First-principles data

[r2SCAN meta-GGA] AlGa2InSb4 (Cm, no. 8): conventional cell volume = 488.5 Å³, number of formula units Z = 2
[AM05] Mg2CaLa3 (P4/mmm, no. 123): unit-cell volume (6 atoms) = 197.3 Å³
[r2SCAN meta-GGA] HfZnN (P3m1, no. 156): volume of the conventional unit cell (Z = 3) = 126.1 Å³
[r2SCAN meta-GGA] SrCs3 (Pm-3m, no. 221): unit cell volume (Z = 1) = 392.0 Å³
[rVV10] NbMo4SSe9 (Cm): volume of the conventional unit cell = 634.5 Å³, number of atoms in the cell = 30, volume per atom = 21.15 Å³
[r²SCAN+rVV10] ruthenium tetrabromide (RuBr4) (P2/m, no. 10): unit cell volume = 135.7 Å³, number of formula units Z = 1, volume per atom = 27.13 Å³
[r²SCAN+D3(BJ)] TaPt2S3Se3 (Cm): unit cell volume = 371.0 Å³, number of formula units Z = 2
[r2SCAN meta-GGA] NbSrNO2 (I4cm, no. 108): cell volume V = 268.7 Å³, number of atoms in the cell = 20